- Br6 Li1 Mn1 Ti1 (space group P312), double counting: following, kelvin: 600: PBEsol+DMFT at 600 K, paramagnetic gap of the paramagnet by DMFT 0.6 eV, paramagnet's largest lasting local moment along one axis by DMFT 4.9 μB, largest instantaneous local moment along one axis by DMFT 4.87 μB
- sodium nickel dioxide (NaNiO2) (space group P21/c), double counting: following, kelvin: 600: PBEsol+DMFT at 600 K, paramagnetic gap of the paramagnet by DMFT 0.0 eV, paramagnet's largest lasting local moment along one axis by DMFT 1.0 μB, largest instantaneous local moment along one axis by DMFT 1.38 μB